Simulation summary

Q: What does r2SCAN give for MgCd2S2Se (Imm2) (remark: without LO-TO splitting)?
A: The highest zone-center phonon frequency is 334 cm⁻¹.

Q: What does r2SCAN+rVV10 give for CaSr₂S₃ (No. 71) (remark: without LO-TO splitting)?
A: The highest zone-center phonon frequency is 244 cm⁻¹.